Computed values

C12H13NOS in P2_1 | r²SCAN+rVV10 | electron effective mass along b 5.7 m_0 | electron effective mass along a direction 2° from [100] 11 m_0
YLaTe3 in Cmcm, substitutional zirconium on the lanthanum site, at the chemical potential limit most favorable to the defect | r²SCAN+rVV10 with HSE06 band edges | formation energy in the +1 charge state with the Fermi level at the valence band maximum 0.65 eV | formation energy in the 0 charge state with the Fermi level at the valence band maximum 1.19 eV
Cd9O2S7 in P2_1 | r²SCAN+rVV10 | shear modulus μ 16 GPa | E-modulus 44 GPa
Co2ScSi4 in Pnma | r²SCAN | ρλ along the worst axis 68.7 ×10⁻¹⁶ Ω m²